{"compound": "FeCoP2", "space_group": "P21/m", "method": "DFT (r2SCAN)", "PDOS(E_F) of iron 3d orbitals per eV per atom of Fe": 0.44, "PDOS(E_F) of cobalt 3d orbitals per eV per atom of Co": 0.25, "PDOS(E_F) of phosphorus 3p orbitals per eV per atom of P": 0.079}
{"compound": "Rb2CuMnCl5", "space_group": "Cmc21", "method": "r2SCAN+U+rVV10", "width of the fully spin-polarized energy window below the VBM [eV]": 0.00, "opposite-spin conduction band edge above the CBM [eV]": 0.05}
{"compound": "AlTe", "space_group": "P6_3/mmc", "method": "r2SCAN and r2SCAN+rVV10", "maximum polar-mode LO frequency ω_LO [cm^-1]": 293}
{"compound": "K2SI3Br3", "space_group": "Fmm2", "system": "+1.6% biaxial strain in the (001) plane", "method": "DFT (r2SCAN)", "average electron effective mass [m_e]": 0.28}